First-principles data

Crystal, Symmetry, Theory, Remark, Result
Cu₂NiSiO₄, "P2/m, monoclinic", r²SCAN+U, -, volume of the conventional unit cell (8 atoms) 80.48 Å³
CdMnCl₄, "P2/m, monoclinic", rev-vdW-DF2, -, volume of the unit cell (6 atoms) 142.6 Å³
Bi₂MgHfO₆, "R3, rhombohedral", DFT (r2SCAN), -, unit cell volume (hexagonal axes) 406.8 Å³; number of atoms in the cell 30
HgZnTe₂, "P3m1, trigonal", DFT (PBEsol), -, cell volume 125.0 Å³; number of atoms in the cell 4
TiSi₃O₈, "Cmmm, orthorhombic", DFT (r2SCAN), -, unit cell volume 202.7 Å³; number of atoms in the cell 24
Pt₈NiAg, "P2/m, monoclinic", optPBE-vdW, -, volume of the unit cell (Z = 1) 156.3 Å³
Pb₉Si, "R3m, rhombohedral", DFT (PBEsol), -, "volume of the unit cell (hexagonal axes, 30 atoms) 1165 Å³"
AuCuGa₂Se₄, "I4̄, tetragonal", SCAN+rVV10, -, volume of the unit cell 363.4 Å³; number of atoms in the cell 16
GeSi₇, "I4̄2m, tetragonal", Tersoff (force field), -, cell volume V 325.4 Å³; number of formula units Z 2
BaCa₂La, "P4/mmm, tetragonal", DFT (PBEsol), -, cell volume V 172.4 Å³; number of formula units Z 1
BiSnSe3, P21/m, r²SCAN+rVV10, -, cell volume V 286.1 Å³; number of atoms in the cell 10
CsCoS2, Immm, DFT (r2SCAN), -, volume of the unit cell 470.5 Å³; number of atoms in the cell 16; volume per atom 29.41 Å³
GeSi4C, Imm2, DFT (PBEsol), -, unit cell volume (Z = 2) 199.8 Å³; volume per atom 16.65 Å³
Ta5Mn4Rh, P4/mmm, DFT (r2SCAN), -, unit cell volume (10 atoms) 144.8 Å³
HfZr7C4N, R3m, DFT (r2SCAN), -, "cell volume V (hexagonal axes, Z = 3) 613.3 Å³"
LiNbO3-type magnesium metastannate, -, r²SCANh, -, "unit cell volume (hexagonal axes, Z = 6) 330.3 Å³"
CdHg4Se5, I-4m2, PBE+D3(BJ), -, unit-cell volume 592.5 Å³; number of formula units Z 2
Mn2Hf3S8, C2/m, DFT (PBEsol), doubtful: two programs disagree under PBEsol, volume of the conventional unit cell (26 atoms) 525.4 Å³
Sc2BiSe, P63/mmc, DFT (r2SCAN), -, unit cell volume 188.8 Å³; number of atoms in the cell 8
Rb₂SrSnTe₄, "I4̄2m, tetragonal", HSE12s, -, volume of the unit cell (16 atoms) 641.0 Å³
Pd₂AuZn₃, "P4/mmm, tetragonal", optB86b-vdW, -, unit cell volume (6 atoms) 88.00 Å³; volume per atom 14.67 Å³
YTlSe₂, "P6₃/mmc, hexagonal", DFT-LDA, -, volume of the conventional unit cell 213.1 Å³; number of formula units Z 2
BAlN₂, "P3m1, trigonal", DFT (PBE), -, cell volume V 33.39 Å³; number of atoms in the cell 4; volume per atom 8.348 Å³
Cu₂TiF₈, "C2/m, monoclinic", DFT (r2SCAN), -, cell volume V (Z = 2) 260.0 Å³; volume per atom 11.82 Å³